First-principles data

compound; symmetry; theory; result
BaSr3Zr4O12; P-42m; DFT-r2SCAN; "lattice parameter along the a axis 5.819 Å; unit-cell parameter c 8.387 Å; density 5.596 g cm⁻³; mean NN distance 2.208 Å; smallest first-neighbour distance of zirconium 2.081 Å; maximum first-shell Zr–neighbour separation r_max 2.113 Å"
In6P3AsSb2; P3m1, no. 156; DFT-r2SCAN; "lattice parameter along the a axis 4.348 Å; unit-cell parameter c 21.40 Å; density 5.215 g cm⁻³; mean NN distance 2.614 Å"